DFT results

MgNb3Co8 in P3m1, no. 156 by r2SCAN => μ_Mg -0.06 Bohr magnetons
Cs4Se2Te3S in P1, no. 1 by r2SCAN => cell volume per atom 44 Å3/atom
SrPd2In4 in Pnma, no. 62 by r2SCAN => number of 4d electrons per palladium atom in filled states 9.4, palladium 4d band centre (filled states only, Fermi level at zero) -3.12 eV, number of 5s electrons per indium atom in filled states 1.2, indium 5s band centre (filled states only, Fermi level at zero) -5.46 eV, number of 5p electrons per indium atom in filled states 2.1, indium 5p band centre (filled states only, Fermi level at zero) -2.75 eV
Bi7O5F11 in C2, (100) surface, ending in F over BiF by r2SCAN => Δz of surface F (positive away from the slab center) -0.03 Å
Nb2SeS3 in P3m1, no. 156 by r2SCAN+rVV10 => calculated band gap 0.0 eV
GeSi5 in P2/c, no. 13 by LDA (remark: doubtful) => effective mass of electrons 0.28 m0
Rb2PbCl2F4 in I4/mmm, no. 139 by r2SCAN+rVV10 => E(VB) − E(VB−1) 0.00 eV
Sr4PtAsO in I4mm, no. 107 by r2SCAN+rVV10 => DOS at EF 0.34 per eV per atom